DFT results

With r2SCAN, we obtain for CuAg₃Zn₁₂ [P4/mmm, tetragonal] a modulus of rigidity (G) of 29.9 GPa, a modulus of elasticity in tension of 81.8 GPa, a transverse contraction ratio of 0.37, a mass per unit volume of 8.47 g/cc, a bulk modulus of 102 GPa and a universal elastic anisotropy index of 1.2.
With r2SCAN, we obtain for RbNpO₄ [P2₁/c, monoclinic] a main component Vzz of the EFG tensor at Rb of -4.60 ×10²¹ V/m², an asymmetry parameter of the electric field gradient at Rb of 0.50, a magnitude of the Rb quadrupole coupling constant of 14.9 MHz, a Rb NQR frequency ν_NQR (highest line) of 7.73 MHz, a main component Vzz of the EFG tensor at Np of 82.2 ×10²¹ V/m² and an asymmetry parameter of the electric field gradient at Np of 0.49.